Simulation summary

HSE06 gives wolframite-type InVO4 a computed electronic band gap of 3.13 eV.
r²SCAN+rVV10 predicts that hexagonal ZnTe (P6_3mc) has a mean force-constant self-term for Zn of 90 N/m and a mean force-constant self-term for Te of 125 N/m.
r²SCAN+rVV10 gives KInSn2Br6 (C2/c) a formation energy per atom of -1.01 eV/atom.
r²SCAN predicts that orthorhombic Pd8ZnAl2 (Immm) has an absolute value of eQV_zz/h at the aluminum nucleus of 1.39 MHz and a highest ν_NQR(Al) of 0.387 MHz.
r²SCAN predicts that RuSeS (P213) has a compression modulus of 164 GPa.
r²SCAN gives Sc2WO6 (P321) a Kurtz–Perry effective second-harmonic generation coefficient d_KP of 0.82 pm/V, a largest nonlinear optical coefficient d with fundamental and second harmonic polarised in the same direction of 1.19 pm/V and a Miller's delta of 0.014 pm/V.
PBEsol gives CeIr3B (Pm-3m) (-1.6% biaxial strain in the (001) plane) a net magnetic moment μ of 0.02 μ_B/atom.
r²SCAN+rVV10 with HSE06 band edges predicts that the TiCoSb(110) [F-43m]/InP(110) [F-43m] heterointerface has a VBO (TiCoSb relative to InP) of 0.579 eV and a CBO (TiCoSb relative to InP) of 0.597 eV.
r²SCAN+U+rVV10 predicts that (NH4)3KCu2Cl8·4H2O (P-4) has an E_hull of 3 meV per atom and a volumetric mass density of 2.19 g cm⁻³.
r²SCAN+rVV10 gives Ba2InTaS6 (P21/c) a formation energy per atom of -1.59 eV/atom.
r²SCAN predicts that rhombohedral Rb3(CO3)F (R-3c) has a principal EFG component V_zz at the O site of -12.5 ×10²¹ V/m², an O-site field-gradient asymmetry parameter of 0.94, an absolute value of eQV_zz/h at the oxygen nucleus of 7.76 MHz, a highest ν_NQR(O) of 2.07 MHz, a principal EFG component V_zz at the F site of 0.44 ×10²¹ V/m² and a F-site field-gradient asymmetry parameter of 0.00.
r²SCAN+rVV10 gives tetragonal HgCd3Se4 (I-42m) a max. principal κ_L (300 K, BTE, r2SCAN) of 1.10 W/(m K).
r²SCAN gives rhombohedral Sr2MgAg16 (R3m) an orbital-resolved DOS at E_F for Sr 4d (eV⁻¹ per Sr atom) of 0.49 and an orbital-resolved DOS at E_F for Ag 4d (eV⁻¹ per Ag atom) of 0.041.
r²SCAN+SOC predicts that electrons in the conduction band of triclinic ZnTaO3 (P-1) has a S at carrier concentration 1e+18 cm⁻³ and T = 900 K of -674 μV K⁻¹, a S at carrier concentration 1e+19 cm⁻³ and T = 900 K of -476 μV K⁻¹, a S at carrier concentration 1e+20 cm⁻³ and T = 900 K of -285 μV K⁻¹ and a S at carrier concentration 1e+21 cm⁻³ and T = 900 K of -125 μV K⁻¹.
r²SCAN with HSE06's shift gives glassy Ge10Sb28Te37S25 (remark: a learned potential made the glass) an index of refraction (n) for 1550 nm light of 3.902.
r²SCAN gives orthorhombic CaZn3In (Cmme) a number of electrons in occupied 3d states per Zn atom of 10, a mean energy of the filled zinc 3d states measured from the Fermi level of -7.46 eV, a number of electrons in occupied 5s states per In atom of 1.5, a mean energy of the filled indium 5s states measured from the Fermi level of -5.66 eV, a number of electrons in occupied 5p states per In atom of 3.2 and a mean energy of the filled indium 5p states measured from the Fermi level of -2.84 eV.